According to PBEsol, C5Si2Ti2W [R3m, No. 160] has a cell volume V (hexagonal axes) of 354.6 Å³ and a number of formula units Z of 3.
At the r2SCAN+rVV10 level, Ba2CdTe [Fm-3m, No. 225] shows a cell volume V (Z = 4) of 583.7 Å³.
At the LDA level, Al2PtTi [P4/mmm, No. 123] shows a cell volume V (4 atoms) of 58.94 Å³.
At the PBEsol level, Ga4Sr [Fmmm, No. 69] shows a cell volume V (20 atoms) of 410.8 Å³ and a volume per atom of 20.54 Å³.
According to r2SCAN+rVV10, BiBrCdSe2 [C2/m, No. 12] has a cell volume V of 544.6 Å³ and a number of atoms in the cell of 20.
At the r2SCAN level, Bi2F8Hg [C2/m, No. 12] shows a cell volume V (22 atoms) of 302.5 Å³.
According to MS0, cubic antiperovskite Ba3OSn has a cell volume V of 163.3 Å³ and a number of atoms in the cell of 5.
According to MACE-MPA-0 (machine-learned potential), CuMgP2Sr [P3m1, No. 156] has a cell volume V (5 atoms) of 107.1 Å³ and a volume per atom of 21.42 Å³.